M-fergusonite ErNbO4 was studied in r2SCAN, where its elastic modulus c46 equals -1.3 GPa.
the (0001) Ba3ZnNb2O9 surface (P-3m1, #164) (terminated by a half layer of Zn, with BaO3 beneath, from the bulk band edges) was studied in r2SCAN, where its surface ionisation energy equals 4.64 eV.